DFT results

tetragonal Al3Cu12Si (P4/mmm), (113) surface
functional: r²SCAN
surface energy per unit area: 1.53 J/m²

rhombohedral CuSiAsTe (R3m), (01-12) surface
functional: RPBE
surface energy per unit area: 0.16 J/m²

paraguanajuatite (bismuth triselenide), (0001) surface
functional: r²SCAN
surface energy per unit area: 0.04 J/m²

triclinic NbTlI3Br2Cl (P1), (01-1) surface
functional: r²SCAN+rVV10
surface energy per unit area: 0.17 J/m²

tetragonal NiCo3Fe8 (P4/mmm), (201) surface
functional: r²SCAN
surface energy per unit area: 2.75 J/m²

tetragonal Ru3Sc4Si (P4/mmm), (110) surface, 9.1 Å film
functional: r²SCAN+SOC
remark: doubtful: it includes the strain energy of another functional's geometry
surface energy per unit area: 1.91 J/m²

LuAu3 (Pmmn), (100) surface, 4.9 Å film
functional: GGA-PBEsol
surface energy per unit area: 1.05 J/m²

monoclinic ZnAg2SiSe3S (Cm), (11-1) surface
functional: r²SCAN
remark: perhaps lowered by a distortion
surface energy per unit area: 0.35 J/m²

tetragonal Al2La3O7 (I4/mmm), (102) surface
functional: r²SCAN
surface energy per unit area: 1.34 J/m²

tetragonal AlFe2Si (P4/mmm), (110) surface, 3.9 Å film
functional: DFT-LDA
remark: doubtful: it includes the strain energy of another functional's geometry
surface energy per unit area: 2.72 J/m²

orthorhombic nitrogen oxide trifluoride (NOF3) (Pnma), (011) surface
functional: r²SCAN+rVV10
surface energy per unit area: 0.05 J/m²

tetragonal AgBaSF (P4/nmm), (100) surface, top layer AgBaSF, then AgBaSF
functional: r²SCAN
surface energy per unit area: 0.68 J/m²